DFT results

r²SCAN gives TaPd5Pt6 [Immm] a hull distance of 0.0 meV/atom, a cohesive energy of the solid of 5.53 eV per atom, a DOS(E_F) of 1.05 per eV per atom, a γ_band of 29.5 mJ/(mol K²), a ρ_calc of 17.14 g/cm^3 and a formation energy E_f calculated with spin–orbit coupling (SOC) of -0.315 eV per atom.

r²SCAN predicts that Ru3FeV2 [P4/mmm] has a hull distance of 3 meV/atom, a cohesive energy of the solid of 5.74 eV per atom, a DOS(E_F) of 0.77 per eV per atom, a γ_band of 10.92 mJ/(mol K²) and a ρ_calc of 9.57 g/cm^3.

r²SCAN gives RuLa3C3 [Cmcm] a hull distance of 114 meV/atom, a cohesive energy of the solid of 6.09 eV per atom, a DOS(E_F) of 0.55 per eV per atom, a γ_band of 9.10 mJ/(mol K²) and a ρ_calc of 6.79 g/cm^3.

r²SCAN predicts that Cr2VB2 [P4/mbm] has a hull distance of 83 meV/atom, a cohesive energy of the solid of 5.26 eV per atom, a DOS(E_F) of 0.58 per eV per atom, a γ_band of 6.85 mJ/(mol K²) and a ρ_calc of 6.44 g/cm^3.

r²SCAN predicts that FeSrGe2 [P21/m] has a hull distance of 116 meV/atom, a cohesive energy of the solid of 3.87 eV per atom, a DOS(E_F) of 0.38 per eV per atom, a γ_band of 3.60 mJ/(mol K²) and a ρ_calc of 5.73 g/cm^3.

r²SCAN gives Sc3YS4 [Cmmm] a hull distance of 28 meV/atom, a cohesive energy of the solid of 5.63 eV per atom, a DOS(E_F) of 0.50 per eV per atom, a γ_band of 9.44 mJ/(mol K²) and a ρ_calc of 3.94 g/cm^3.

r²SCAN predicts that Ag4Mg6Sr [P-6m2] has a hull distance of 33 meV/atom, a cohesive energy of the solid of 2.31 eV per atom, a DOS(E_F) of 0.50 per eV per atom, a γ_band of 12.9 mJ/(mol K²) and a ρ_calc of 4.54 g/cm^3.

r²SCAN gives NbRhCu4 [F-43m] a hull distance of 6 meV/atom, a cohesive energy of the solid of 4.72 eV per atom, a DOS(E_F) of 0.20 per eV per atom, a γ_band of 2.76 mJ/(mol K²) and a ρ_calc of 9.84 g/cm^3.

r2SCAN+rVV10 gives CaRhSb2 [R3m] a hull distance of 116 meV/atom, a cohesive energy of the solid of 4.12 eV per atom, a DOS(E_F) of 0.39 per eV per atom, a γ_band of 3.68 mJ/(mol K²), a ρ_calc of 6.59 g/cm^3 and a formation energy E_f calculated with spin–orbit coupling (SOC) of -0.711 eV per atom.

r²SCAN gives In3Y2La3 [Immm] a hull distance of 85 meV/atom, a cohesive energy of the solid of 3.87 eV per atom, a DOS(E_F) of 1.15 per eV per atom, a γ_band of 21.68 mJ/(mol K²) and a ρ_calc of 6.15 g/cm^3.

r²SCAN gives CsRhTiS3 [P21/m] a hull distance of 83 meV/atom, a cohesive energy of the solid of 4.52 eV per atom, a DOS(E_F) of 0.35 per eV per atom, a γ_band of 4.98 mJ/(mol K²) and a ρ_calc of 4.49 g/cm^3.

r²SCAN gives PdRhZrMg [F-43m] a hull distance of 51 meV/atom, a cohesive energy of the solid of 4.98 eV per atom, a DOS(E_F) of 0.55 per eV per atom, a γ_band of 5.16 mJ/(mol K²) and a ρ_calc of 8.06 g/cm^3.

r²SCAN gives IrFeCaSi2 [I-4m2] a hull distance of 23 meV/atom, a cohesive energy of the solid of 5.32 eV per atom, a DOS(E_F) of 0.38 per eV per atom, a γ_band of 4.50 mJ/(mol K²), a ρ_calc of 7.04 g/cm^3 and a formation energy E_f calculated with spin–orbit coupling (SOC) of -0.674 eV per atom.

r²SCAN predicts that MgCuSbSe3 [P21/m] has a hull distance of 105 meV/atom, a cohesive energy of the solid of 3.18 eV per atom, a DOS(E_F) of 0.19 per eV per atom, a γ_band of 2.64 mJ/(mol K²), a ρ_calc of 5.31 g/cm^3 and a formation energy E_f calculated with spin–orbit coupling (SOC) of -0.549 eV per atom.

r²SCAN gives Ga2ScY [Amm2] a hull distance of 31 meV/atom, a cohesive energy of the solid of 4.16 eV per atom, a DOS(E_F) of 0.61 per eV per atom, a γ_band of 5.76 mJ/(mol K²) and a ρ_calc of 5.16 g/cm^3.

r²SCAN gives Sn2Pt4Ba [I4/mcm] a hull distance of 90 meV/atom, a cohesive energy of the solid of 5.10 eV per atom, a DOS(E_F) of 0.43 per eV per atom, a γ_band of 7.14 mJ/(mol K²), a ρ_calc of 12.96 g/cm^3 and a formation energy E_f calculated with spin–orbit coupling (SOC) of -0.587 eV per atom.

r²SCAN gives NiCu6Ga [I4/mmm] a hull distance of 22 meV/atom, a cohesive energy of the solid of 3.94 eV per atom, a DOS(E_F) of 0.35 per eV per atom, a γ_band of 6.56 mJ/(mol K²) and a ρ_calc of 9.13 g/cm^3.

r²SCAN gives Bi2InPt7P2 [I4/mmm] a hull distance of 0.0 meV/atom, a cohesive energy of the solid of 4.96 eV per atom, a DOS(E_F) of 0.25 per eV per atom, a γ_band of 7.1 mJ/(mol K²), a ρ_calc of 14.16 g/cm^3 and a formation energy E_f calculated with spin–orbit coupling (SOC) of -0.441 eV per atom.

r²SCAN gives Ni15Fe2La2 [R-3m] a hull distance of 47 meV/atom, a cohesive energy of the solid of 4.73 eV per atom, a DOS(E_F) of 0.88 per eV per atom, a γ_band of 39.3 mJ/(mol K²) and a ρ_calc of 8.60 g/cm^3.

r2SCAN+rVV10 predicts that La4SbAs2Se [P2/m] has a hull distance of 16 meV/atom, a cohesive energy of the solid of 5.46 eV per atom, a DOS(E_F) of 0.28 per eV per atom, a γ_band of 5.36 mJ/(mol K²), a ρ_calc of 6.18 g/cm^3 and a formation energy E_f calculated with spin–orbit coupling (SOC) of -1.894 eV per atom.

r²SCAN gives MnCu8 [I4/mmm] a hull distance of 20 meV/atom, a cohesive energy of the solid of 3.82 eV per atom, a DOS(E_F) of 0.36 per eV per atom, a γ_band of 7.74 mJ/(mol K²) and a ρ_calc of 8.78 g/cm^3.

r²SCAN predicts that LaMg2In2 [I4/mmm] has a hull distance of 0.0 meV/atom, a cohesive energy of the solid of 2.89 eV per atom, a DOS(E_F) of 0.31 per eV per atom, a γ_band of 3.60 mJ/(mol K²) and a ρ_calc of 5.20 g/cm^3.

r²SCAN predicts that Au6MgGe2 [C2/m] has a hull distance of 126 meV/atom, a cohesive energy of the solid of 3.39 eV per atom, a DOS(E_F) of 0.27 per eV per atom, a γ_band of 5.85 mJ/(mol K²), a ρ_calc of 13.36 g/cm^3 and a formation energy E_f calculated with spin–orbit coupling (SOC) of -0.062 eV per atom.

r²SCAN predicts that FeMn4C2 [C2] has a hull distance of 104 meV/atom, a cohesive energy of the solid of 4.65 eV per atom, a DOS(E_F) of 0.50 per eV per atom, a γ_band of 8.26 mJ/(mol K²) and a ρ_calc of 6.97 g/cm^3.

r²SCAN predicts that Zn6Pt5Mn [Cmmm] has a hull distance of 24 meV/atom, a cohesive energy of the solid of 3.95 eV per atom, a DOS(E_F) of 0.25 per eV per atom, a γ_band of 7.1 mJ/(mol K²), a ρ_calc of 13.86 g/cm^3 and a formation energy E_f calculated with spin–orbit coupling (SOC) of -0.546 eV per atom.

r²SCAN gives Mn2MgSc6 [Immm] a hull distance of 72 meV/atom, a cohesive energy of the solid of 3.58 eV per atom, a DOS(E_F) of 0.96 per eV per atom, a γ_band of 20.34 mJ/(mol K²) and a ρ_calc of 3.33 g/cm^3.

r²SCAN gives CuPt3Rh [P21/m] a hull distance of 89 meV/atom, a cohesive energy of the solid of 5.30 eV per atom, a DOS(E_F) of 1.23 per eV per atom, a γ_band of 14.45 mJ/(mol K²), a ρ_calc of 17.33 g/cm^3 and a formation energy E_f calculated with spin–orbit coupling (SOC) of -0.023 eV per atom.

r²SCAN gives InCaF6 [Fm-3m] a hull distance of 191 meV/atom, a cohesive energy of the solid of 4.03 eV per atom, a DOS(E_F) of 1.12 per eV per atom, a γ_band of 21.12 mJ/(mol K²) and a ρ_calc of 2.78 g/cm^3.

r²SCAN gives Y2CuGa [P4/mmm] a hull distance of 60 meV/atom, a cohesive energy of the solid of 4.19 eV per atom, a DOS(E_F) of 0.61 per eV per atom, a γ_band of 5.76 mJ/(mol K²) and a ρ_calc of 5.91 g/cm^3.

r²SCAN predicts that Rh2Mg4Sr [P42/mnm] has a hull distance of 56 meV/atom, a cohesive energy of the solid of 3.10 eV per atom, a DOS(E_F) of 0.38 per eV per atom, a γ_band of 6.23 mJ/(mol K²) and a ρ_calc of 4.43 g/cm^3.

r²SCAN predicts that Rh3La2Sb2 [I213] has a hull distance of 24 meV/atom, a cohesive energy of the solid of 5.13 eV per atom, a DOS(E_F) of 0.42 per eV per atom, a γ_band of 7.00 mJ/(mol K²), a ρ_calc of 8.30 g/cm^3 and a formation energy E_f calculated with spin–orbit coupling (SOC) of -0.941 eV per atom.

r²SCAN gives In3MnNa4Se8 [R-3m] a hull distance of 13 meV/atom, a cohesive energy of the solid of 3.18 eV per atom, a DOS(E_F) of 0.13 per eV per atom, a γ_band of 5.1 mJ/(mol K²) and a ρ_calc of 4.96 g/cm^3.